DFT results

CsZnAuTe2 (space group Cmme), temperature: 300 by Boltzmann equation in r2SCAN -> mean ratio of phonon line width to phonon frequency at 300 K (DFT-BTE, r2SCAN) 9.97 %
ZrTiRu2Rh2Al2 (space group I-42d) by Boltzmann equation in r2SCAN -> mean ratio of phonon line width to phonon frequency at 300 K (DFT-BTE, r2SCAN) 0.40 %